Calculated properties

Na<sub>4</sub>SnO<sub>3</sub> (Cc, monoclinic) was studied in HSEsol, where its magnetic moment equals 0.00 μB per formula unit.
hexagonal FeSe was studied in HSE06 (remark: other calculations of this phase find no net moment), where its total magnetic moment equals 3.97 μB/formula unit.
Rb<sub>2</sub>NiO<sub>2</sub> (I4/mmm, tetragonal) was studied in r2SCAN+U+rVV10, where its magnetic moment equals 0.00 μB per formula unit.
Within r2SCAN+rVV10, HgP<sub>2</sub>N<sub>4</sub> (Ama2, orthorhombic) is found to have a magnetic moment of 0.00 μB/formula unit.
Cs<sub>2</sub>ZnSiTe<sub>4</sub> (C2, monoclinic) was studied in r²SCAN, where its total magnetic moment equals 0.00 μB/formula unit.
InFe<sub>5</sub>S<sub>8</sub> (C2/m, monoclinic) was studied in PBEsol (remark: another spin order may be lower), where its total magnetic moment equals 1.84 μB/formula unit.
Sc<sub>2</sub>Mg<sub>2</sub>HgCd<sub>3</sub> (R3m, rhombohedral) was studied in PBEsol, where its magnetic moment per formula unit equals 0.00 μB.
Within r2SCAN+U, Ba<sub>4</sub>NpTa<sub>3</sub>O<sub>12</sub> (Im-3m, cubic) is found to have a magnetic moment of 0.00 μB per formula unit.
Within r²SCAN, Gd<sub>3</sub>AuO<sub>4</sub>F<sub>2</sub> (P-1, triclinic) is found to have a total spin moment of 0.00 μB per formula unit.
Hg<sub>2</sub>Ba<sub>4</sub>CoCuO<sub>8</sub> (I4/mmm, tetragonal) was studied in WC (remark: another spin order may be lower), where its magnetic moment equals 1.90 μB/formula unit.
antiperovskite Nd3InN (Pm-3m) was studied in r²SCAN (remark: 4f moments left out), where its net magnetic moment equals 0.00 μB per formula unit.
Within r2SCAN+rVV10, BaZnSi<sub>3</sub> (Pnma, orthorhombic) is found to have a magnetic moment of 0.00 μB/formula unit.